As₂LuO₈Sc (space group I4̄m2) was studied in DFT-PBEsol, where its volume of the conventional unit cell equals 288.9 Å³, its number of formula units Z equals 2 and its volume per atom equals 12.04 Å³. beryllium nitride (space group P6₃/mmc) was studied in r2SCAN+rVV10, where its cell volume (10 atoms) equals 67.60 Å³. Within vdW-DF3-opt2, C15 Ir₂Y is found to have a volume of the unit cell of 427.7 Å³ and a number of formula units Z of 8. Within GFN1-xTB (tight binding), intermetallic Pd₇Cd (space group Fm3̄m) is found to have a volume of the conventional unit cell (32 atoms) of 509.6 Å³ and a volume per atom of 15.92 Å³. Within DFT-r2SCAN, Pt8Ir2Te3Se17 (space group Pm) is found to have a volume of the conventional unit cell of 708.0 Å³ and a number of formula units Z of 1. Within r2SCAN+D4, S₂Sb₃Te (space group P3̄m1) is found to have a unit cell volume of 335.2 Å³ and a number of formula units Z of 2. intermetallic HfV₆Mn₂ (space group C2/m) was studied in r2SCAN+rVV10, where its unit cell volume (Z = 2) equals 239.2 Å³. intermetallic Sr₄Ga₂Bi₅ (space group P2/m) was studied in r2SCAN+rVV10, where its conventional cell volume (11 atoms) equals 361.7 Å³. lanthanum palladium copper silicide (LaPdCuSi₂) (space group I4̄m2) was studied in DFT-r2SCAN, where its conventional cell volume (10 atoms) equals 177.3 Å³ and its volume per atom equals 17.73 Å³. Within vdW-DF-cx, molybdenum iridium silicide (MoIr₂Si₂) (space group P3̄m1) is found to have a unit-cell volume (Z = 1) of 74.10 Å³ and a volume per atom of 14.82 Å³. Within r2SCAN+rVV10, Au4AgGa (space group Cmmm) is found to have a volume of the unit cell of 202.7 Å³ and a number of atoms in the cell of 12. cadmium metagermanate perovskite (space group Pnma) was studied in DFT-PBEsol, where its unit cell volume (20 atoms) equals 206.5 Å³.